DFT results

TlCs₂Cl₃ [Immm] by DFT-PBEsol => unit cell volume 451.5 Å³, number of atoms in the cell 12
Cs4RbKSb2 [P-62m] by DFT-PBEsol => unit cell volume 1192 Å³, number of formula units Z 3